Formula & Space group & Theory & Result \\
\hline
CaCo$_3$NbTa & I4/mmm & DFT (PBEsol) & volume of the unit cell (24 atoms) 374.8 Å³; volume per atom 15.62 Å³ \\
GeInPd$_5$ & P4/mmm & MACE-MPA-0 (machine-learned potential) & unit cell volume 116.0 Å³; number of atoms in the cell 7 \\
HgPb$_2$SeTe$_2$ & P1 & r2SCAN meta-GGA & unit cell volume (6 atoms) 197.4 Å³ \\
As$_2$LuO$_8$Sc & I$\bar{4}$ & r2SCAN meta-GGA & volume of the conventional unit cell (24 atoms) 258.4 Å³ \\
Al$_3$CuHf$_3$NiPd & P$\bar{6}$ & HSE06 hybrid DFT & cell volume (Z = 1) 147.6 Å³; volume per atom 16.40 Å³ \\
Al$_2$As$_2$GaP & Immm & DFT (PBEsol) & volume of the unit cell (12 atoms) 211.2 Å³ \\
rutile SnO2 & P42/mnm & DFT (PBEsol) & unit-cell volume 73.28 Å³; number of formula units Z 2; volume per atom 12.21 Å³ \\
CsGa$_2$KO$_4$ & Pbca & r²SCAN+rVV10 & unit cell volume 1048 Å³; number of atoms in the cell 64; volume per atom 16.37 Å³ \\
O$_3$SiZn & R3c & LAK & unit cell volume (hexagonal axes, Z = 6) 255.5 Å³ \\
VWSn2 & Cmmm & r2SCAN meta-GGA & volume of the unit cell 493.2 Å³; number of formula units Z 6 \\
O$_3$RhTl$_3$ & P2$_1$/m & r²SCAN+rVV10 & volume of the conventional unit cell 247.8 Å³; number of atoms in the cell 14 \\
Al$_2$Ga$_2$N$_2$PSb & Amm2 & DFT (PBEsol) & volume of the unit cell (Z = 2) 264.1 Å³ \\
Li2Mg4Pd4GeSb3 & Cmm2 & r²SCAN+rVV10 & unit-cell volume (28 atoms) 501.8 Å³ \\
GaHfSiZr$_3$ & C2 & DFT (PBEsol) & volume of the conventional unit cell 229.4 Å³; number of atoms in the cell 12 \\
CdLu$_2$S$_4$ & Fd$\bar{3}$m & r2SCAN meta-GGA & unit cell volume 1353 Å³; number of atoms in the cell 56 \\
P-phase NaNbO$_3$ & - & r²SCANh & unit cell volume 470.8 Å³; number of atoms in the cell 40 \\
Re$_3$S$_4$Se$_2$ & P3m1 & r²SCAN+D3(BJ) & unit-cell volume 176.0 Å³; number of atoms in the cell 9 \\
CuLaTe & P$\bar{6}$m2 & DFT (PBEsol) & cell volume 70.55 Å³; number of formula units Z 1 \\
Co4ZnAl3 & Im-3m & r2SCAN meta-GGA & unit cell volume (16 atoms) 180.5 Å³ \\
MgSY$_3$ & Pm$\bar{3}$m & HSE06 hybrid DFT & unit-cell volume (Z = 1) 142.5 Å³ \\
BaMg2Pd & Cmcm & r2SCAN meta-GGA & volume of the conventional unit cell (Z = 4) 437.1 Å³; volume per atom 27.32 Å³ \\
TiPd2 & I4/mmm & OFR2 & unit cell volume (Z = 2) 89.93 Å³ \\
Ba$_2$Se$_3$ & Cmc2$_1$ & MACE-MPA-0 (machine-learned potential) & unit cell volume (20 atoms) 681.0 Å³ \\
Bi3S3O2 & I4/mmm & SevenNet-0+D3(BJ) (machine-learned potential) & conventional cell volume (Z = 4) 657.1 Å³ \\
Pt$_9$SbTi$_2$ & P4/mmm & r2SCAN meta-GGA & unit-cell volume 187.6 Å³; number of formula units Z 1 \\
In$_5$PSb$_4$ & R3m & PET-OMat-S (machine-learned potential) & volume of the unit cell (hexagonal axes) 1034 Å³; number of atoms in the cell 30 \\
Co$_6$NbTi & P4/mmm & DFT (PBEsol) & volume of the conventional unit cell (Z = 1) 89.70 Å³ \\
Au$_3$Cu & P4/mmm & EAM (force field) & unit-cell volume 61.60 Å³; number of atoms in the cell 4 \\
AsGa$_4$P$_2$Sb & R3m & MACE-MPA-0 (machine-learned potential) & unit cell volume (hexagonal axes, 24 atoms) 567.1 Å³ \\
GeO$_5$W & Pmc2$_1$ & SevenNet-0 (machine-learned potential) & unit-cell volume (14 atoms) 208.9 Å³ \\
Al$_2$CuNi & P$\bar{6}$m2 & MACE-MPA-0 (machine-learned potential) & unit cell volume 51.67 Å³; number of formula units Z 1 \\
CFeO$_4$Tl & P2$_1$/c & r²SCAN+U & volume of the conventional unit cell (Z = 4) 377.4 Å³ \\